Task: estimate the PBEsol result for μ-Nb6Ni7(10-11) surface (4.1 Å slab).
Answer: surface energy 2.82 J/m²

Task: estimate the r²SCAN+SOC result for the (010) surface of InNbO4 (space group P2/c) (11.6 Å film).
Answer: surface energy 0.90 J/m²

Q: What does r²SCAN+rVV10 give for the (210) surface of KAg3S2 (space group Fd-3m) (remark: perhaps lowered by a distortion)?
A: The surface energy is 0.48 J/m².

Task: estimate the r2SCAN result for the (001) surface of FeSiB (space group C2/m) (ending in Si over Fe).
Answer: surface energy 2.00 J/m²

Task: estimate the BLYP result for rhombohedral Cu4Al3(11-20) surface (space group R3m, No. 160) (6.8 Å slab) (remark: doubtful: it includes the strain energy of another functional's geometry).
Answer: surface energy 0.72 J/m²

Task: estimate the r2SCAN result for the (20-21) surface of ErCuSn (space group P63/mmc) (ending in half a plane of Er over Sn).
Answer: surface energy 1.39 J/m²

Task: estimate the r2SCAN result for hexagonal Sc4AlN3(10-12) surface (space group P63/mmc, No. 194).
Answer: surface energy 1.74 J/m²

Task: estimate the r2SCAN result for the (100) surface of C2H6TeI2 (space group C2/c) (remark: perhaps lowered by a distortion).
Answer: surface energy 0.03 J/m²